## orthorhombic B2 Nb1 in Cmmm
GGA-PBE results
density of states within about 0.4 eV of the Fermi level: 0.327 states/eV per atom

## rock-salt LaTe in Fm-3m
DFT-LDA results
density of states within about 0.4 eV of the Fermi level: 0.604 states/eV per atom

## monoclinic ordered Hf₀.₅Ti₀.₅Si₀.₅Ge₀.₅ in Pm
GGA-PBEsol results
density of states within about 0.4 eV of the Fermi level: 0.357 states/eV per atom

## trigonal C2 N1 Nb1 W2 in P3m1
DFT-LDA results
density of states within about 0.4 eV of the Fermi level: 0.194 states/eV per atom

## hexagonal WC
DFT-LDA results
density of states within about 0.4 eV of the Fermi level: 0.155 states/eV per atom

## L12 PdAu₃ in Pm-3m
r2SCAN meta-GGA results
remark: doubtful
density of states within about 0.4 eV of the Fermi level: 0.305 states/eV per atom

## trigonal N1 W1 in P3m1, neutral boron interstitial (Bᵢ), 36-atom supercell at +1% (0001) epitaxial strain
rev-vdW-DF2 results
density of states within about 0.4 eV of the Fermi level: 0.437 states/eV per atom

## tetragonal Co9 S8 in I4/mmm, oxygen-on-sulfur substitution (O_{S}) (5-fold site), on 1 of 16 sublattice sites
GGA-PBEsol results
density of states within about 0.4 eV of the Fermi level: 0.455 states/eV per atom

## BaFe2S3 in Cmcm
GGA-PBE results
density of states within about 0.4 eV of the Fermi level: 0.656 states/eV per atom

## Rh, neutral vacancy (v_{Rh}), 27-atom simulation cell
r2SCAN meta-GGA results
density of states within about 0.4 eV of the Fermi level: 1.408 states/eV per atom

## CsCl-type VRu
LAK results
remark: doubtful
density of states within about 0.4 eV of the Fermi level: 1.365 states/eV per atom

## rock-salt ZrN in Fm-3m, S substituting for N, 1 in 16
GGA-PBE results
density of states within about 0.4 eV of the Fermi level: 0.315 states/eV per atom

## face-centered cubic Pb
LAK results
remark: doubtful
density of states within about 0.4 eV of the Fermi level: 0.531 states/eV per atom

## rock-salt TaC in Fm-3m
r2SCAN meta-GGA results
remark: doubtful
density of states within about 0.4 eV of the Fermi level: 0.301 states/eV per atom

## rock-salt TiN in Fm-3m
r2SCAN meta-GGA results
density of states within about 0.4 eV of the Fermi level: 0.392 states/eV per atom

## VCr in Pm-3m
AM05 results
density of states within about 0.4 eV of the Fermi level: 0.885 states/eV per atom

## Y2BNBr2, C substituting for N in a sheet, 1 in 4
vdW-DF-cx results
density of states within about 0.4 eV of the Fermi level: 0.266 states/eV per atom

## tetragonal Ag1 Pb1 in P4/mmm
GGA-PBEsol results
density of states within about 0.4 eV of the Fermi level: 0.366 states/eV per atom
shear modulus (Hill average): 7.50 GPa
Young's modulus (Hill average): 21.70 GPa
highest zone-centre vibration of the computed cell: 102.2 cm⁻¹
Poisson's ratio (Hill average): 0.446
longitudinal speed of sound in a polycrystal: 2.591 km/s

## cubic La4 P1 Te3 in Pm-3m
optB88-vdW results
density of states within about 0.4 eV of the Fermi level: 0.502 states/eV per atom
shear modulus (Hill average): 28.10 GPa
Young's modulus (Hill average): 73.25 GPa
Poisson's ratio (Hill average): 0.303
longitudinal speed of sound in a polycrystal: 4.037 km/s
transverse speed of sound in a polycrystal: 2.144 km/s

## cubic Li1 Mn1 Pd2 in Fm-3m, neutral missing lithium atom (v_{Li}), 32-atom simulation cell
r2SCAN meta-GGA results
density of states within about 0.4 eV of the Fermi level: 0.245 states/eV per atom
spin polarisation near the Fermi level: -6.21 %
largest spin moment on one atom: 4.074 μB

## RuRhAl2 in P4/mmm, 1 + 1 superlattice
revPBE results
remark: doubtful
density of states within about 0.4 eV of the Fermi level: 0.426 states/eV per atom

## rock-salt NbC in Fm-3m
PW91 results
density of states within about 0.4 eV of the Fermi level: 0.357 states/eV per atom

## trigonal Co1 Fe1 Ni1 in P3m1
GGA-PBE results
density of states within about 0.4 eV of the Fermi level: 1.177 states/eV per atom
spin polarisation near the Fermi level: -54.40 %
largest spin moment on one atom: 2.465 μB

## rhombohedral O8 Ru1 Ta3 in R-3
r2SCAN meta-GGA results
remark: doubtful: the average over energy may be far from the value at the Fermi level itself, and can even change the other way
density of states within about 0.4 eV of the Fermi level: 0.319 states/eV per atom

## monoclinic Cd1 Cu1 O8 W2 in P2
GGA-PBE results
remark: doubtful
density of states within about 0.4 eV of the Fermi level: 0.330 states/eV per atom